{"compound": "LiLaTiO₄", "space_group": "P4/nmm", "method": "DFT-HSE06", "total magnetic moment [μB per formula unit]": 0.00}
{"compound": "SrC₂-II", "method": "r²SCANh", "net moment [μB/formula unit]": 0.00}
{"compound": "CoPd5Ni6", "space_group": "Pmm2", "method": "vdW-DF2", "remark": "another spin order may be lower", "magnetic moment [μB per formula unit]": 6.99}
{"compound": "MgMnSi", "space_group": "P4/nmm", "method": "DFT-r2SCAN", "total magnetic moment [μB/formula unit]": 0.00}
{"compound": "RbYGeO₄", "space_group": "Pnma", "method": "r²SCAN+rVV10", "magnetic moment [μB per formula unit]": 0.00}
{"compound": "LaYb₃S₆", "space_group": "P2₁/m", "method": "r²SCAN+rVV10", "M_tot [μB per formula unit]": 0.00}
{"compound": "V₂Co₃Ir₃", "space_group": "Pmmm", "method": "DFT-r2SCAN", "net moment [μB/formula unit]": 0.00}
{"compound": "CoNiPt6", "space_group": "I4/mmm", "method": "v2-sregTM", "remark": "another spin order may be lower", "total magnetic moment per formula unit [Bohr magnetons]": 4.35}
{"compound": "Rh₅AgSn₂", "space_group": "Cmmm", "method": "DFT-r2SCAN", "net moment [μB/formula unit]": 0.00}
{"compound": "α-MoGe₂", "method": "vdW-DF-cx", "net moment per formula unit [μB]": 0.00}
{"compound": "Ba₂ZnAsN", "space_group": "P2₁/m", "method": "DFT-r2SCAN", "total magnetic moment [μB/formula unit]": 0.00}
{"compound": "kesterite CuZn₂InS₄", "method": "DFT-r2SCAN", "total spin moment [μB/formula unit]": 0.00}
{"compound": "Mg17Zn9NiO27", "space_group": "R3m", "method": "DFT-r2SCAN", "remark": "the magnetic order is undecided", "total spin moment per formula unit [μB]": 2.00}
{"compound": "Mn₅Al₃", "space_group": "Im3̄m", "method": "r²SCAN+rVV10", "remark": "another spin order may be lower", "magnetic moment [μB/formula unit]": 16.41}
{"compound": "KSnP", "space_group": "P6₃mc", "method": "DFT-r2SCAN", "net moment [μB/formula unit]": 0.00}
{"compound": "Heusler ScPd2In", "space_group": "Fm-3m", "method": "DFT-r2SCAN", "total magnetic moment per formula unit [μB]": 0.00}